NiTb2BaO5 in Immm by r²SCAN+U => bulk modulus K 145 GPa
IrCo in P-6m2 by DFT (r2SCAN) => bulk modulus K 287 GPa
Ga3PtCa3Si2 in P-62m by DFT (r2SCAN) => bulk modulus K 75 GPa
AlNiSi in P-62m by DFT (r2SCAN) => bulk modulus K 151 GPa
PdNa2F4 in P2_1/c by DFT (r2SCAN) => bulk modulus K 44 GPa
TaTi3N in C2/m by DFT (r2SCAN) => bulk modulus K 173 GPa
RbICl6 in C2/c by r²SCAN+rVV10 => bulk modulus K 15 GPa
InAuDy in P-62m by DFT (PBEsol) => bulk modulus K 97 GPa
Zn2Cd3Te5 in I-4m2 by vdW-DF2 => bulk modulus K 34 GPa
SnInCuS4 thiospinel in Imma by DFT (r2SCAN) => bulk modulus K 79 GPa
SnMoTi in I4/mmm by DFT (r2SCAN) => bulk modulus K 127 GPa
Zr2SbAsTe2 in Pmmn by DFT (r2SCAN) => bulk modulus K 84 GPa
Pb3Mg3TeO14P2 in P321 by DFT (r2SCAN) => bulk modulus K 77 GPa
PdBaP2O7 in Pnma by DFT (r2SCAN) => bulk modulus K 34 GPa
Ga8FeTb2 in P4/mmm by DFT (r2SCAN) => bulk modulus K 79 GPa
Ag5Zn2 in I4/mmm by DFT (r2SCAN) => bulk modulus K 103 GPa